First-principles data

RPBE predicts that the (100) facet of barium platinum tin antimonide (BaPt2SnSb) (space group P21/m, monoclinic) has a H adsorption energy (RPBE) of -0.12 eV, a S adsorption energy (RPBE) of -1.28 eV and a difference in energy of adsorption (H minus S) at the GGA-RPBE level of 1.16 eV.
RPBE predicts that the (111) facet of zirconium nickel nitride (Zr4Ni2N) (space group Fd-3m, cubic) has a H adsorption energy (RPBE) of -0.746 eV.
RPBE gives the (0001) facet of strontium hafnium nitride (SrHf3N4) (space group R-3m, rhombohedral) (slab: large) a H adsorption energy (RPBE) of -0.46 eV, a S adsorption energy (RPBE) of -2.24 eV and a difference in energy of adsorption (H minus S) at the GGA-RPBE level of 1.78 eV.
RPBE gives the (221) surface of HoNi4As2 (space group P42/mnm) a H adsorption energy (RPBE) of -0.57 eV, an E_ads of CH3 (RPBE) of 0.69 eV and an E_ads(H) − E_ads(CH3) (RPBE) of -1.25 eV.
RPBE predicts that the (010) facet of Zr-Rh-Pd compound ZrRh2Pd2 (space group Cmmm, orthorhombic) has a H adsorption energy (RPBE) of -0.23 eV, an E_ads of OH (RPBE) of 0.58 eV and an E_ads(H) − E_ads(OH) (RPBE) of -0.81 eV.
RPBE gives the (100) facet of hafnium nitride (Hf4N) (space group Pm-3m, cubic) a H adsorption energy (RPBE) of -0.733 eV.
RPBE predicts that the (110) facet of palladium platinum boride (PdPtB) (space group P212121, orthorhombic) has a H adsorption energy (RPBE) of -0.34 eV.
RPBE gives zirconium titanium nitride (Zr2TiN) (space group Immm, orthorhombic) a H adsorption energy (RPBE) of -1.01 eV, an E_ads of OH (RPBE) of -2.199 eV and an E_ads(H) − E_ads(OH) (RPBE) of 1.19 eV.
RPBE predicts that the (31-1) facet of Ni-Cu-Zn compound Ni3Cu4Zn (space group C2/m, monoclinic) (remark: relaxed again to a volume 9% larger than its try's) has a H adsorption energy (RPBE) of -0.49 eV.
RPBE predicts that the (001) facet of tungsten technetium arsenide (W5TcAs12) (space group P-1, triclinic) has a H adsorption energy (RPBE) of -0.01 eV, an E_ads of OH (RPBE) of 0.38 eV and an E_ads(H) − E_ads(OH) (RPBE) of -0.39 eV.